| formula | space group | functional | remark | result |
|---|---|---|---|---|
| MoTiHfS<sub>6</sub> | R3, rhombohedral | r2SCAN+rVV10 | - | cell volume V (hexagonal axes, 27 atoms) 541.0 Å³ |
| NiAgO<sub>2</sub> | P-4m2, tetragonal | PBEsol | - | cell volume V 92.42 Å³; number of formula units Z 2 |
| V<sub>3</sub>AlCd<sub>2</sub>Ag<sub>2</sub>O<sub>12</sub> | Cc, monoclinic | PBEsol | - | cell volume V (Z = 4) 997.6 Å³ |
| HfGeO<sub>4</sub> | I4<sub>1</sub>/amd, tetragonal | PET-OMat-S (machine-learned potential) | - | cell volume V 284.1 Å³; number of atoms in the cell 24 |
| tetragonal Ruddlesden–Popper Ni<sub>3</sub>La<sub>4</sub>O<sub>10</sub> | - | MACE-MPA-0 (machine-learned potential) | - | cell volume V (34 atoms) 422.6 Å³ |
| Al<sub>3</sub>BN<sub>4</sub> | Pm, monoclinic | r2SCAN | - | cell volume V 74.08 Å³; number of formula units Z 1 |
| BNH<sub>5</sub>I | Cmc2<sub>1</sub>, orthorhombic | HSE06+D3 | - | cell volume V 409.0 Å³; number of atoms in the cell 32; volume per atom 12.78 Å³ |
| TaHf<sub>2</sub>C | C2, monoclinic | r2SCAN | - | cell volume V (Z = 40) 2706 Å³ |
| Hf3N2O3 | Cmcm | PBEsol | doubtful | cell volume V (Z = 4) 437.7 Å³ |
| Cr<sub>2</sub>TeO<sub>6</sub> | P4<sub>2</sub>/mnm, tetragonal | r2SCAN+U | - | cell volume V (18 atoms) 187.7 Å³ |
| SrBaSi<sub>4</sub> | I-4m2, tetragonal | PBEsol | - | cell volume V 281.5 Å³; number of formula units Z 2; volume per atom 23.46 Å³ |
| Ni<sub>3</sub>Zn<sub>4</sub>Mg<sub>24</sub>SrO<sub>32</sub> | I4/mmm, tetragonal | r2SCAN+U | - | cell volume V (128 atoms) 1231 Å³; volume per atom 9.620 Å³ |
| Sc<sub>2</sub>Ba<sub>3</sub>O<sub>7</sub> | I4/mmm, tetragonal | MACE-MPA-0 (machine-learned potential) | - | cell volume V (Z = 2) 387.1 Å³ |
| MoNbHf<sub>4</sub>C<sub>6</sub> | C2/m, monoclinic | r2SCAN+SOC | - | cell volume V 284.0 Å³; number of atoms in the cell 24 |
| zincblende SnGe | - | GFN1-xTB (tight binding) | - | cell volume V 226.2 Å³; number of formula units Z 4 |
| TiZrMgO<sub>5</sub> | Cmc2<sub>1</sub>, orthorhombic | PBEsol | - | cell volume V 394.5 Å³; number of atoms in the cell 32 |
| Sb<sub>4</sub>GaVSe<sub>10</sub> | Cm, monoclinic | PET-MAD-S 1.6 (machine-learned potential) | - | cell volume V 924.2 Å³; number of formula units Z 2 |
| IrCuBi<sub>2</sub>O<sub>6</sub> | P-1, triclinic | r2SCAN+U | - | cell volume V (20 atoms) 252.0 Å³ |
| Ti<sub>2</sub>Ba<sub>2</sub>O<sub>5</sub> | P4/mmm, tetragonal | r2SCAN | - | cell volume V 129.3 Å³; number of formula units Z 1 |
| HfZr5GaBi2 | Amm2 | HSE12s | - | cell volume V (18 atoms) 405.4 Å³; volume per atom 22.52 Å³ |
| Cd<sub>6</sub>Te<sub>5</sub>Se | I222, orthorhombic | PBEsol | - | cell volume V 705.1 Å³; number of atoms in the cell 24; volume per atom 29.38 Å³ |
| CaAl2 | R-3m | LAK | - | cell volume V (hexagonal axes, 9 atoms) 218.6 Å³ |
| Nb<sub>5</sub>Se<sub>4</sub> | I4/m, tetragonal | MACE-MPA-0 (machine-learned potential) | - | cell volume V 341.9 Å³; number of atoms in the cell 18; volume per atom 18.99 Å³ |
| Ni<sub>2</sub>PtCo<sub>2</sub> | R-3m, rhombohedral | EAM (force field) | - | cell volume V (hexagonal axes) 177.3 Å³; number of atoms in the cell 15; volume per atom 11.82 Å³ |
| V<sub>3</sub>Cr<sub>2</sub>Se<sub>6</sub> | P-31m, trigonal | r2SCAN | - | cell volume V 211.1 Å³; number of atoms in the cell 11 |
| Fe<sub>3</sub>Sr<sub>4</sub>O<sub>10</sub> | I4/mmm, tetragonal | r2SCAN+U | - | cell volume V 412.8 Å³; number of formula units Z 2; volume per atom 12.14 Å³ |
| InNaSe<sub>2</sub> | I4/mcm, tetragonal | PET-OMAD-S (machine-learned potential) | - | cell volume V 393.9 Å³; number of formula units Z 4 |
| V<sub>2</sub>Co<sub>2</sub>O<sub>7</sub> | C2/m, monoclinic | PBEsol | - | cell volume V 251.8 Å³; number of atoms in the cell 22; volume per atom 11.45 Å³ |
| NbCoB | P-62m | PBE | - | cell volume V 98.81 Å³; number of formula units Z 3 |
| BeTe | P-3m1, trigonal | r2SCAN+D3(BJ) | - | cell volume V 93.51 Å³; number of atoms in the cell 4; volume per atom 23.38 Å³ |
| LiScBeP2 | P3m1 | r2SCAN | - | cell volume V 76.70 Å³; number of atoms in the cell 5; volume per atom 15.34 Å³ |
| PtAu5 | P-62m | r2SCAN | - | cell volume V 103.1 Å³; number of atoms in the cell 6 |